DFT results

We ran GGA-PBEsol on trigonal Zn3CdS4 in P3m1 and found that its unit cell volume is 163.9 Å³ and its number of formula units Z is 1.

When tetragonal Ga2Mn3V3N2 in P-4m2 is calculated with MACE-MPA-0 (machine-learned potential), the conventional cell volume (10 atoms) is 119.6 Å³.

When tetragonal Mn8KO16 in P4/n is calculated with GGA-PBEsol, the conventional cell volume is 528.5 Å³, the number of atoms in the cell is 50 and the volume per atom is 10.57 Å³.

We ran GGA-PBEsol on orthorhombic ordered GaTe0.5S0.5 in Fmmm and found that its volume of the unit cell is 759.5 Å³ and its number of atoms in the cell is 32.

We ran GGA-PBEsol on RbLi2Sb in Fm-3m and found that its unit cell volume is 392.7 Å³ and its number of atoms in the cell is 16.

We ran GGA-PBEsol on tetragonal Ni6PdAgLa4As8 in I-42m and found that its unit-cell volume (40 atoms) is 693.5 Å³ and its volume per atom is 17.34 Å³.

When tetragonal BaC2 in I4/mmm is calculated with SCAN, the volume of the unit cell is 137.9 Å³ and the number of atoms in the cell is 6.

When cubic GaMg3N in Pm-3m is calculated with r2SCAN meta-GGA, the volume of the conventional unit cell is 76.95 Å³, the number of formula units Z is 1 and the volume per atom is 15.39 Å³.

When cubic Zr3MgN in Pm-3m is calculated with GGA-PBEsol, the unit cell volume (5 atoms) is 89.99 Å³.

We ran GGA-PBEsol on CdZn6Se7 in R3m and found that its unit cell volume (hexagonal axes) is 971.1 Å³, its number of atoms in the cell is 42 and its volume per atom is 23.12 Å³.

We ran r²SCAN+D3(BJ) on monoclinic Pt3Hf2SSe9 in Cm and found that its volume of the unit cell is 677.2 Å³ and its number of atoms in the cell is 30.

We ran SevenNet-0 (machine-learned potential) on monoclinic FeLiSrO3 in P2/m and found that its volume of the unit cell (Z = 2) is 166.3 Å³.

We ran r²SCAN+rVV10 on triclinic Re3InSe4Br2 in P-1 and found that its unit cell volume (20 atoms) is 503.0 Å³.

We ran PET-MAD-S 1.6 (machine-learned potential) on tetragonal Ge4SSe2Te in P4mm and found that its cell volume is 188.2 Å³, its number of formula units Z is 1 and its volume per atom is 23.53 Å³.

We ran r²SCAN+rVV10 on rhombohedral ZrHgS2 in R-3m and found that its volume of the conventional unit cell (hexagonal axes, Z = 3) is 296.0 Å³ and its volume per atom is 24.67 Å³.

We ran r2SCAN meta-GGA on triclinic Ag8MnHf4O32P7 in P1 and found that its unit-cell volume is 735.8 Å³ and its number of atoms in the cell is 52.

We ran r2SCAN meta-GGA on Ge3Ir2Te3 in R-3 and found that its conventional cell volume (hexagonal axes) is 2193 Å³ and its number of atoms in the cell is 96.

We ran PET-MAD-S 1.6 (machine-learned potential) on orthorhombic W2GeSi3 in Amm2 and found that its unit cell volume is 165.1 Å³, its number of formula units Z is 2 and its volume per atom is 13.76 Å³.

We ran PET-OMat-S (machine-learned potential) on Mn5FeAu2N2 in I4/mmm and found that its unit cell volume is 248.8 Å³ and its number of atoms in the cell is 20.

We ran r²SCAN+rVV10 on rhombohedral CuS in R-3m and found that its unit cell volume (hexagonal axes) is 204.2 Å³ and its number of atoms in the cell is 12.

We ran HSE06+D3 on monoclinic In2TeSe in Cm and found that its volume of the conventional unit cell is 251.0 Å³ and its number of formula units Z is 2.

When MgB2C2 in I4/mcm is calculated with r2SCAN meta-GGA, the cell volume V (20 atoms) is 182.4 Å³ and the volume per atom is 9.120 Å³.

We ran GGA-PBEsol on rhombohedral AgBa2P in R-3m and found that its cell volume V (hexagonal axes) is 439.1 Å³ and its number of formula units Z is 3.

When monoclinic SnHgNa2S4 in Pc is calculated with r²SCAN+rVV10, the unit-cell volume (16 atoms) is 428.3 Å³.

When trigonal Bi2TbLi3 in P-3m1 is calculated with r2SCAN meta-GGA, the conventional cell volume (Z = 1) is 137.4 Å³ and the volume per atom is 22.90 Å³.

We ran r2SCAN meta-GGA on orthorhombic ZnRh3Cr2 in Pmmm and found that its conventional cell volume is 81.12 Å³ and its number of formula units Z is 1.

We ran HSE06 hybrid DFT on trigonal Mg3BeSeTe3 in P3m1 and found that its unit cell volume (8 atoms) is 231.0 Å³.

When Sc3In2Al in P4/mmm is calculated with vdW-DF-cx, the cell volume V (Z = 1) is 124.6 Å³.

We ran SG4 on rhombohedral Hf2Mo2C3 in R3m and found that its unit cell volume (hexagonal axes, 21 atoms) is 260.4 Å³.

We ran r2SCAN meta-GGA on orthorhombic IrB2 in Pmmn and found that its unit cell volume is 57.48 Å³ and its number of atoms in the cell is 6.

When cubic CuSbTe in P213 is calculated with r2SCAN meta-GGA, the unit cell volume is 281.0 Å³, the number of atoms in the cell is 12 and the volume per atom is 23.42 Å³.

When rhombohedral AlHf2C in R3m is calculated with GGA-PBEsol, the unit cell volume (hexagonal axes, Z = 3) is 195.4 Å³.